DFT results

Formula & Space group & Theory & Result \\
\hline
CoNi4Pt & Imma, no. 74 & r²SCAN & energy above hull 104 meV/atom; cohesive energy 4.80 eV/atom; states at Fermi level 1.15 per eV per atom; unenhanced Sommerfeld coefficient 16.20 mJ/(mol K²); density 11.77 g/cm³; formation energy with spin-orbit coupling 0.037 eV/atom \\
SrSn3Sb4 & Pnma & r2SCAN+rVV10 & energy above hull 0.0 meV/atom; cohesive energy 3.28 eV/atom; states at Fermi level 0.02 per eV per atom; unenhanced Sommerfeld coefficient 0.40 mJ/(mol K²); density 6.02 g/cm³; formation energy with spin-orbit coupling -0.341 eV/atom \\
LaPt2As2 & I4/mmm, no. 139 & r²SCAN & energy above hull 121 meV/atom; cohesive energy 5.18 eV/atom; states at Fermi level 0.49 per eV per atom; unenhanced Sommerfeld coefficient 5.80 mJ/(mol K²); density 11.15 g/cm³; formation energy with spin-orbit coupling -0.965 eV/atom \\
Ca2TiPd3As4 & P-4m2, no. 115 & r²SCAN & energy above hull 70 meV/atom; cohesive energy 4.14 eV/atom; states at Fermi level 0.35 per eV per atom; unenhanced Sommerfeld coefficient 8.3 mJ/(mol K²); density 6.43 g/cm³ \\
La2AlSn & Amm2 & r²SCAN & energy above hull 36 meV/atom; cohesive energy 4.40 eV/atom; states at Fermi level 0.49 per eV per atom; unenhanced Sommerfeld coefficient 4.60 mJ/(mol K²); density 5.65 g/cm³; formation energy with spin-orbit coupling -0.723 eV/atom \\
Sr2Ag3InAl4 & P-4m2, no. 115 & r²SCAN & energy above hull 64 meV/atom; cohesive energy 3.18 eV/atom; states at Fermi level 0.43 per eV per atom; unenhanced Sommerfeld coefficient 10.2 mJ/(mol K²); density 5.31 g/cm³ \\
MgGa2Bi & P4/mmm, no. 123 & r²SCAN & energy above hull 201 meV/atom; cohesive energy 2.36 eV/atom; states at Fermi level 0.32 per eV per atom; unenhanced Sommerfeld coefficient 3.00 mJ/(mol K²); density 6.81 g/cm³; formation energy with spin-orbit coupling 0.075 eV/atom \\
Fe2Pt8Cu & C2/m & r²SCAN & energy above hull 48 meV/atom; cohesive energy 5.55 eV/atom; states at Fermi level 0.70 per eV per atom; unenhanced Sommerfeld coefficient 18.1 mJ/(mol K²); density 17.98 g/cm³; formation energy with spin-orbit coupling -0.197 eV/atom \\